* As$_2$S$_4$Sr (Cc): r²SCAN+rVV10 electron effective mass m$_e$* at 16° from the (001) normal 0.96 m0, m$_e$* at 16° from a 1.1 m0, m$_e$* along b 3.0 m0
* Co$_2$Cu$_3$NiRu (Fmm2), I4mm order with 0% unlike pairs: DFT-PBEsol DOS within ~0.4 eV of E$_F$ 0.942 states/eV per atom, spin polarization near the Fermi level -30.69 %, maximum site-projected spin moment 1.573 μB, E − E(Amm2 ordering) -23.90 meV/atom
* MgN$_2$Ti (I4$_1$/amd): DFT-r2SCAN electron band mass 0.33 m0
* HfZr3N4 (Pm-3m): DFT-r2SCAN B$_0$ 269 GPa
* CeCrCsO$_4$ (Imma): r²SCAN + SOC μ$_{orb}$ of Ce (spins ∥ c) -0.039 μB, μ$_{orb}$ of Cr (spins ∥ c) -0.028 μB, m$_{orb}$(Ce) for M ∥ b -0.067 μB, m$_{orb}$(Cr) for M ∥ b -0.034 μB
* Tl2MgNp3O12 (P-1): r²SCAN+U 5f orbital population per Np atom (occupied states) 3.5, occupied Np 5f band centre relative to the VBM -2.08 eV, 2p orbital population per O atom (occupied states) 4.5, occupied O 2p band centre relative to the VBM -2.52 eV
* InPSZn (R3m), Mg$_{In}$: r²SCAN with HSE06 band edges (0/1-) charge transition level above the VBM 0.05 eV, (0/1-) charge transition level below the CBM 1.64 eV
* monoclinic hafnium dioxide (P2$_1$/c), Y$_{Hf}$–C$_{O}$ pair: DFT-HSE06 (remark: C_O–Y_Hf(+5) has rearranged away from the named sites; C_O–Y_Hf(+5) may not be converged) metastable (5+/4+) charge transition level above the VBM 2.83 eV, metastable (5+/4+) charge transition level below the CBM 2.85 eV
* orthorhombic Ba$_3$GeO(010)/tetragonal AgTcO$_4$(001) stack: r²SCAN+rVV10 interface separation energy 3.35 J/m2, minimum interfacial distance 1.85 Å, interface dipole potential -3.03 eV
* Br$_3$GaIn$_2$ (Immm): r²SCAN+rVV10 m$_h$* (∥ c) 0.29 m0, hole effective mass along the b axis 0.30 m0, hole eff. mass (a direction) 0.33 m0
* CdPb$_2$SnTe$_4$ (P4mm), neutral V$_{Cd}$, 32-atom cell, from the pure elements: PET-OMat-S (machine-learned potential) defect formation enthalpy ΔH$_f$ 0.97 eV
* C9H6N2S (P-1): r²SCAN+rVV10 mean C Bader volume 10.3 Å^3, mean H Bader volume 6.5 Å^3, mean N Bader volume 22.6 Å^3, mean S Bader volume 25.7 Å^3
* C$_{16}$H$_{13}$Br$_2$ClN$_2$O$_3$ (P2$_1$): r²SCAN+rVV10 convex hull distance ΔE$_{hull}$ 295 meV/atom, E$_{coh}$ 4.94 eV per atom, density ρ 1.90 g/cm^3
* inverse Heusler AlFeMn$_2$ (F$\bar{4}$3m): MACE-MPA-0 (machine-learned potential) frequency of the lowest Γ-point optical mode (negative values denote imaginary frequencies) 170.3 cm⁻¹
* cubic Ta$_3$Al$_2$C(110)/cubic YP(100) stack: r²SCAN+rVV10 interface separation energy 1.90 J/m2, minimum interfacial distance 2.45 Å, ΔΦ (Ta$_3$Al$_2$C relative to YP) 0.31 eV
* N$_3$Ti$_4$ (C2/m): DFT-r2SCAN ratio of absorption cross-section to particle volume for a small sphere suspended in water at wavelengths of 400 to 700 nm 18 μm²/μm³, ratio of absorption cross-section to particle volume for a small sphere suspended in water at wavelengths of 700 to 1350 nm 5.1 μm²/μm³
* Cu$_3$S$_3$Tm (R$\bar{3}$): r²SCAN shifted to the HSE06 gap (remark: 4f levels left out) calculated absorption onset energy minus bandgap 0.35 eV, direct-transition absorption onset at α = 10 × 10⁴ cm⁻¹ 3.10 eV, linear absorption coefficient (direct transitions, 589 nm) 0.00 per μm, maximum theoretical PV efficiency for a 0.5-micrometer-thick absorber (direct absorption only) 8.4 %
* Lu$_5$N$_6$Sc (C2/m): DFT-PBEsol density ρ 10.95 g/cm^3, mean nearest-neighbour (NN) spacing 2.314 Å, unit-cell parameter a 5.714 Å, length of lattice vector b 9.897 Å, lattice parameter c 5.713 Å, lattice angle β of the conventional cell 109.5 °
* PdRhRuTa (Pmmm): DFT-r2SCAN density of states at the Fermi level with spin-orbit coupling 0.64 per eV per atom
* BiLiO$_4$Pd$_2$ (P4/nmm): DFT-r2SCAN electron Fröhlich parameter α$_e$ 0.745, stabilisation energy of the electron polaron 25 meV, polaron mass for electrons 0.52 m0, Fröhlich α (holes) 1.02, binding energy of the hole polaron 35 meV, polaron effective mass m$_p$* (holes) 1.0 m0
* Ba2Mo2NO5 (P4/mmm): DFT-PBEsol calculated energy band gap 0.00 eV
* CHf$_6$N$_5$ (C2/m), dilute Sr impurity: DFT-r2SCAN ΔH$_{sol}$(Sr) 0.67 eV, strontium solution energy E$_{sol}$ at saturation 1.58 eV, Sr solute misfit volume ΔV 8.7 Å^3
* wurtzite BeO (P63mc), interstitial Be: DFT-HSE06 (remark: further charges may be stable) zero-phonon line (ZPL) for hole capture at q = +1 6.37 eV, reorganization energy for hole capture by the q = +1 defect 2.24 eV, ⟨ħω⟩ (h⁺ capture, initial q = +1) 103 meV, S (Huang–Rhys, lower bound) for h⁺ capture at q = +1 21.7, classical barrier height E$_b$ for nonradiative h⁺ capture at q = +1 1.91 eV, photoluminescence peak energy for radiative recombination of a valence-band hole with the defect in charge state +1 4.14 eV
* MgTa2S4 (Imm2): DFT-r2SCAN largest thickness-shear coupling k² 1.2 %, maximum effective transverse piezoelectric coefficient e$_{31}$,f 0.28 C/m2, max. energy harvesting FoM 0.75 GPa